DFT results

[HSE06+SOC] SrPO3F [P21/c], valence-band holes (remark: The holes are so heavy that they may hop rather than move in bands, which the calculation assumes): thermoelectric power (TEP) at 600 K with doping of 1e+18 per cubic centimetre = 824 uV/K, thermoelectric power (TEP) at 600 K with doping of 1e+19 per cubic centimetre = 626 uV/K, thermoelectric power (TEP) at 600 K with doping of 1e+20 per cubic centimetre = 428 uV/K, thermoelectric power (TEP) at 600 K with doping of 1e+21 per cubic centimetre = 230 uV/K
[r2SCAN] Pu-Ni-Cd compound PuNi4Cd [F-43m]: interband ε2 at 3 eV = 12, interband ε2 at 5 eV = 8.4
[r2SCAN] La-Pd-Au compound La3Pd8Au [R3m]: free-carrier plasma frequency = 1.97 eV, RMS Fermi velocity = 2.95 ×10⁵ m/s, figure of merit ρ0λ = 42.0 ×10⁻¹⁶ Ω m², ωp,min = 1.71 eV, largest intraband plasma frequency = 2.08 eV, ρλ product along the best axis = 37.6 ×10⁻¹⁶ Ω m²
[r²SCAN shifted to the HSE06 gap] BaAg2SiO4 [I222]: refractive index at 589 nm for light polarized along a = 1.99, n (E ∥ b, λ = 589 nm) = 2.01, RI at 589 nm (along c) = 1.99
[r2SCAN] Mg-Zn-Ga compound Mg2Zn6Ga [P-3m1]: spectral extent of optical hyperbolicity = 0.00 eV, average imaginary part of the interband relative permittivity (800–2500 nm) = 70
[r²SCAN+U+rVV10 shifted to the HSE06 gap] thallium tin vanadium chloride (TlSn2VCl8) [P-1]: long-wavelength refractive index = 2.04, ε_inf = 4.15, real refractive index (589 nm) = 2.11, long-wavelength Δn = 0.104, Δn(589 nm) = 0.126, threshold energy for direct absorption of 1 per micrometer = 3.03 eV
[MACE-MPA-0 (machine-learned potential)] B3AlPSb3 [R3m] (remark: without LO-TO splitting): top zone-centre optical mode = 510 cm⁻¹
[r2SCAN] Pb4SeBr6 [Imm2]: Kurtz–Perry effective second-harmonic generation coefficient dKP = 5.47 pm/V, maximum SHG coefficient d for parallel pump and harmonic polarizations = 9.33 pm/V, nonlinear optical Miller delta δM = 0.040 pm/V
[r2SCAN] Ni-Zn-Ga compound Ni8Zn36Ga5 [P-43m]: compression modulus = 115 GPa
[r2SCAN] La-Ru-Ag-Zn compound La2RuAgZn [P21/m]: unscreened plasma energy of the conduction electrons = 2.94 eV, unscreened plasma energy (minimum over polarisation directions) = 2.51 eV, position of the lowest plasmon resonance = 11.84 eV, Q_LSP (−ε′/ε″) at 633 nm = 0.08, solar absorptivity of the opaque material = 40 %, fraction of daylight transmitted by a 10-nm-thick film = 21 %
[r2SCAN] gallium oxide (Ga2O3) [Cc]: magnetic moment = 0.0 μB per atom
[r²SCAN+U] manganese platinum oxide (Mn2Pt2O7) [Fd-3m]: mean on-site interatomic force constant (IFC) for Mn = 124 N/m, mean on-site interatomic force constant (IFC) for Pt = 738 N/m, mean on-site interatomic force constant (IFC) for O = 244 N/m
[r²SCAN+rVV10] SrAg2CuCl6 [P1]: magnetic moment = 0.0 μB per atom
[r²SCAN+rVV10] cubic ZrMo2 (100) on top of trigonal BaSb2O6 (10-12): shortest film–substrate distance = 1.84 angstrom, interfacial dipole = -0.608 eV
[HSE06] Y3Ag4Al2 [C2/m]: atomic volume = 22 Å³/atom
[r2SCAN] Mg-Zn compound Mg5Zn4 [P63/mcm]: free-carrier plasma frequency = 6.76 eV, RMS Fermi velocity = 9.95 ×10⁵ m/s, figure of merit ρ0λ = 11.4 ×10⁻¹⁶ Ω m², ωp,min = 6.64 eV, largest intraband plasma frequency = 7.01 eV, ρλ product along the best axis = 10.7 ×10⁻¹⁶ Ω m²
[r2SCAN] ordered Ba0.5Sr1.5Sn [Pmc21]: Fröhlich coupling constant α for electrons = 0.489, electron-polaron binding energy Eb = 6.9 meV, electron-polaron mass m_pol = 0.20 m_e, αh = 0.638, binding energy of the hole polaron = 9.0 meV, polaron mass for holes = 0.29 m_e
[r2SCAN] Ta2Ni0.25Si0.75 [I4/mcm], random solid solution: heat of mixing = -37.6 meV atom⁻¹, alloy interaction parameter = -0.601 eV per shared site, ρ = 13.85 g/cm3, volume expansion relative to Vegard's rule = 0.1 %
[r²SCAN+rVV10] MgTeCl6 [C2/m]: nearest-neighbour Mg–Cl distance = 2.48 angstrom, nearest-neighbour Te–Cl distance = 2.52 angstrom
[r2SCAN] ordered TaW0.2Mo0.8 [P4/mmm]: density of states at the Fermi level with spin-orbit coupling = 0.65 per eV per atom
[r²SCAN+U] manganese indium fluoride (MnInF5) [Immm]: manganese 3d occupation number per atom = 5.1, centroid of the occupied Mn 3d PDOS (E_VBM = 0) = -2.05 eV, indium 5s occupation number per atom = 0.4, centroid of the occupied In 5s PDOS (E_VBM = 0) = -6.77 eV, indium 5p occupation number per atom = 0.5, centroid of the occupied In 5p PDOS (E_VBM = 0) = -4.84 eV
[r2SCAN] Se0.5S0.3As0.2 glass (remark: a learned potential made the glass): dielectric constant κ (static) = 8.38
[PBEsol] potassium silver telluride (KAgTe) [P-6m2] (remark: without LO-TO splitting): top zone-centre optical mode = 149 cm⁻¹
[PBEsol] KNaCdSnS4 [I-4], +1.5% shear strain between [100] and [001]: reciprocal of the direction-averaged inverse hole effective mass = 0.838 m_e, energy relative to the unstrained structure = 0.229 meV atom⁻¹, tangential stress = 0.183 GPa